Computed values

Mg4Ir4Ga2SiGe in I4mm by PET-OMat-S (machine-learned potential) → unit-cell volume 420.4 Å³, number of atoms in the cell 24
V3In in Pm-3n by r2SCAN meta-GGA → unit cell volume (Z = 2) 120.7 Å³